Calculated properties

formula & symmetry & functional & result \\
\hline
Ni3Pt4Zn2 & C2/m & r2SCAN meta-GGA & EFG V$_{zz}$ (Zn) -1.89 ×10²¹ V/m²; asymmetry parameter of the electric field gradient at Zn 0.89; modulus of the zinc nuclear quadrupole coupling e²Qq/h 5.58 MHz; highest pure quadrupole resonance frequency of zinc 1.50 MHz \\
orthorhombic Ni$_{3}$As$_{2}$O$_{8}$ & - & r2SCAN+U & EFG V$_{zz}$ (As) 6.04 ×10²¹ V/m²; asymmetry parameter of the electric field gradient at As 0.25; modulus of the arsenic nuclear quadrupole coupling e²Qq/h 45.4 MHz; highest pure quadrupole resonance frequency of arsenic 22.9 MHz \\
VRh2Pt & P4/mmm & r2SCAN meta-GGA & EFG V$_{zz}$ (V) 0.13 ×10²¹ V/m²; asymmetry parameter of the electric field gradient at V 0.00; modulus of the vanadium nuclear quadrupole coupling e²Qq/h 0.169 MHz; highest pure quadrupole resonance frequency of vanadium 0.036 MHz; EFG V$_{zz}$ (Rh) -2.49 ×10²¹ V/m² \\
rhombohedral PdPt$_{4}$Te$_{8}$ (palladium platinum telluride) & R$\bar{3}$m & r2SCAN+rVV10 & EFG V$_{zz}$ (Pd) 1.81 ×10²¹ V/m²; asymmetry parameter of the electric field gradient at Pd 0.00; modulus of the palladium nuclear quadrupole coupling e²Qq/h 28.9 MHz; highest pure quadrupole resonance frequency of palladium 8.68 MHz \\
rhombohedral FrFeSe$_{2}$O$_{8}$ & R$\bar{3}$ & r2SCAN+U & EFG V$_{zz}$ (Fr) 14.0 ×10²¹ V/m²; asymmetry parameter of the electric field gradient at Fr 0.00; EFG V$_{zz}$ (Fe) -0.27 ×10²¹ V/m²; asymmetry parameter of the electric field gradient at Fe 0.06; EFG V$_{zz}$ (Se) -5.92 ×10²¹ V/m²; asymmetry parameter of the electric field gradient at Se 0.00 \\
tetragonal BaFe$_{2}$As$_{2}$ (barium iron arsenide) & I4/mmm & r2SCAN meta-GGA & EFG V$_{zz}$ (As) -0.83 ×10²¹ V/m²; asymmetry parameter of the electric field gradient at As 0.76; modulus of the arsenic nuclear quadrupole coupling e²Qq/h 6.22 MHz; highest pure quadrupole resonance frequency of arsenic 3.39 MHz \\
Ag2Mn3Cl8 & R-3m & r2SCAN+U & EFG V$_{zz}$ (Ag) -3.18 ×10²¹ V/m²; asymmetry parameter of the electric field gradient at Ag 0.00; EFG V$_{zz}$ (Mn) -0.61 ×10²¹ V/m²; asymmetry parameter of the electric field gradient at Mn 0.95; modulus of the manganese nuclear quadrupole coupling e²Qq/h 4.86 MHz; highest pure quadrupole resonance frequency of manganese 1.30 MHz \\
orthorhombic Na$_{2}$SiAs$_{2}$ & Ibam & r2SCAN meta-GGA & EFG V$_{zz}$ (As) -16.0 ×10²¹ V/m²; asymmetry parameter of the electric field gradient at As 0.98; modulus of the arsenic nuclear quadrupole coupling e²Qq/h 120 MHz; highest pure quadrupole resonance frequency of arsenic 68.9 MHz \\
monoclinic La$_{3}$Pt$_{4}$As$_{2}$ (lanthanum platinum arsenide) & C2/m & r2SCAN meta-GGA & EFG V$_{zz}$ (As) -11.4 ×10²¹ V/m²; asymmetry parameter of the electric field gradient at As 0.17; modulus of the arsenic nuclear quadrupole coupling e²Qq/h 86.0 MHz; highest pure quadrupole resonance frequency of arsenic 43.2 MHz \\
tetragonal VTl$_{2}$Br$_{5}$Cl & I4mm & r2SCAN+U+rVV10 & EFG V$_{zz}$ (Tl) -2.77 ×10²¹ V/m²; asymmetry parameter of the electric field gradient at Tl 0.60; EFG V$_{zz}$ (V) 5.47 ×10²¹ V/m²; asymmetry parameter of the electric field gradient at V 0.00; modulus of the vanadium nuclear quadrupole coupling e²Qq/h 6.88 MHz; highest pure quadrupole resonance frequency of vanadium 1.47 MHz \\
Zr2RhGa2 & P4/mbm & r2SCAN meta-GGA & EFG V$_{zz}$ (Zr) -6.20 ×10²¹ V/m²; asymmetry parameter of the electric field gradient at Zr 0.22; modulus of the zirconium nuclear quadrupole coupling e²Qq/h 26.4 MHz; highest pure quadrupole resonance frequency of zirconium 7.85 MHz; EFG V$_{zz}$ (Rh) 3.49 ×10²¹ V/m²; asymmetry parameter of the electric field gradient at Rh 0.00 \\
RbPu2F8 & C2/m & r2SCAN+U & EFG V$_{zz}$ (Rb) 0.83 ×10²¹ V/m²; asymmetry parameter of the electric field gradient at Rb 0.92; modulus of the rubidium nuclear quadrupole coupling e²Qq/h 2.68 MHz; highest pure quadrupole resonance frequency of rubidium 1.51 MHz \\
orthorhombic Rh$_{2}$B (rhodium boride) & Pnma & r2SCAN meta-GGA & EFG V$_{zz}$ (B) 0.66 ×10²¹ V/m²; asymmetry parameter of the electric field gradient at B 0.75; modulus of the boron nuclear quadrupole coupling e²Qq/h 0.649 MHz; highest pure quadrupole resonance frequency of boron 0.353 MHz \\
rhombohedral Li$_{4}$MnTi$_{3}$S$_{8}$ (lithium manganese titanium sulfide) & R$\bar{3}$m & r2SCAN meta-GGA & EFG V$_{zz}$ (Mn) 0.42 ×10²¹ V/m²; asymmetry parameter of the electric field gradient at Mn 0.00; modulus of the manganese nuclear quadrupole coupling e²Qq/h 3.34 MHz; highest pure quadrupole resonance frequency of manganese 1.00 MHz; EFG V$_{zz}$ (Ti) -1.20 ×10²¹ V/m²; asymmetry parameter of the electric field gradient at Ti 0.45 \\
CaIrAl2 & Cmcm & r2SCAN meta-GGA & EFG V$_{zz}$ (Ca) -4.33 ×10²¹ V/m²; asymmetry parameter of the electric field gradient at Ca 0.60; modulus of the calcium nuclear quadrupole coupling e²Qq/h 4.27 MHz; highest pure quadrupole resonance frequency of calcium 0.880 MHz; EFG V$_{zz}$ (Al) 3.86 ×10²¹ V/m²; asymmetry parameter of the electric field gradient at Al 0.06 \\
monoclinic C$_{16}$H$_{12}$CdN$_{6}$S$_{4}$ & P2$_{1}$/c & r2SCAN+rVV10 & EFG V$_{zz}$ (Cd) 7.50 ×10²¹ V/m²; asymmetry parameter of the electric field gradient at Cd 0.15 \\